Compound  Space group  Functional  Size of the longitudinal piezoelectric coefficient d along c [pC/N]
NaBa4Be2Zr2B6O18ICl2  P42nm  PBEsol, for one domain at 0 K  20.4